Calculated properties

We ran r2SCAN+rVV10 on Zn2PtO4 (Imma) and found that its volume of the unit cell (Z = 4) is 310.5 Å³ and its volume per atom is 11.09 Å³. We ran SOGGA on PuS (Pm-3m) and found that its unit cell volume (2 atoms) is 37.06 Å³ and its volume per atom is 18.53 Å³. When monoclinic Sr4As2ClBr (P2/m, monoclinic) is calculated with DFT (r2SCAN), the unit-cell volume (8 atoms) is 258.5 Å³. When cubic SnCoRuMn (F-43m, cubic) is calculated with MACE-MPA-0 (machine-learned potential), the unit cell volume (16 atoms) is 232.2 Å³ and the volume per atom is 14.52 Å³. We ran r2SCAN+rVV10 on trigonal RhCo2La6 (P-31m, trigonal) and found that its unit cell volume is 281.5 Å³, its number of formula units Z is 1 and its volume per atom is 31.28 Å³. When rhombohedral Ti5Sc3N8 (R-3m, rhombohedral) is calculated with SevenNet-0 (machine-learned potential), the unit-cell volume (hexagonal axes, 48 atoms) is 493.7 Å³ and the volume per atom is 10.29 Å³. We ran hybrid DFT (HSE06) on monoclinic V2U2O11 (P21/c, monoclinic) and found that its cell volume V is 508.2 Å³ and its number of atoms in the cell is 30. We ran rev-vdW-DF2 on CdI2-type HfS2 and found that its unit cell volume is 65.86 Å³ and its number of formula units Z is 1. When monoclinic In5AgAuPd5 (Cm, monoclinic) is calculated with DFT (PBEsol), the unit-cell volume (24 atoms) is 480.1 Å³. When monoclinic AlGaN2 (Pm, monoclinic) is calculated with MACE-MPA-0 (machine-learned potential), the unit cell volume (12 atoms) is 108.8 Å³. We ran r2SCAN+U+rVV10 on monoclinic VSbO5 (P21/c, monoclinic) and found that its unit cell volume is 301.3 Å³, its number of formula units Z is 4 and its volume per atom is 10.76 Å³. When trigonal IrCd3O6 (P-31c, trigonal) is calculated with DFT (r2SCAN), the unit-cell volume (Z = 2) is 268.4 Å³ and the volume per atom is 13.42 Å³. When alpha-TeO2 is calculated with rev-vdW-DF2, the volume of the unit cell is 177.1 Å³ and the number of formula units Z is 4. When orthorhombic NiMnCu4Ge2S8 (Amm2, orthorhombic) is calculated with DFT (PBEsol), the unit-cell volume is 569.6 Å³, the number of atoms in the cell is 32 and the volume per atom is 17.80 Å³. We ran DFT (r2SCAN) on cubic In5Mg3Au4 (P-43m, cubic) and found that its unit cell volume is 271.6 Å³ and its number of formula units Z is 1. We ran DFT (r2SCAN) on orthorhombic Na2CsH3 (Immm, orthorhombic) and found that its cell volume is 234.8 Å³ and its number of atoms in the cell is 12. When BeHg2SSe2 (Imm2) is calculated with hybrid DFT (HSE06), the volume of the unit cell is 283.4 Å³, the number of atoms in the cell is 12 and the volume per atom is 23.61 Å³. When tetragonal Rh4CuCoTi6 (I4/mmm, tetragonal) is calculated with DFT (PBEsol), the unit-cell volume is 338.2 Å³ and the number of formula units Z is 2. When Ru2VSi (Fm-3m) is calculated with HSEsol, the unit cell volume (Z = 4) is 200.2 Å³. We ran hybrid DFT (HSE06) on trigonal Au4Ge4Bi3Sb (P3m1, trigonal) and found that its unit-cell volume is 277.1 Å³, its number of atoms in the cell is 12 and its volume per atom is 23.09 Å³. When Fe2W3O12 (Pm) is calculated with r2SCAN+U, the unit-cell volume is 340.9 Å³ and the number of atoms in the cell is 17. When CaSmCuCoO6 (Cm) is calculated with DFT (r2SCAN), the unit cell volume is 211.6 Å³ and the number of formula units Z is 2. We ran HSEsol on TaNb2Au6Ga3 (Cmmm) and found that its unit cell volume (24 atoms) is 397.2 Å³ and its volume per atom is 16.55 Å³. We ran DFT (PBE) on monoclinic ZnCdMg2O4 (Cm, monoclinic) and found that its unit cell volume is 213.3 Å³, its number of atoms in the cell is 16 and its volume per atom is 13.33 Å³.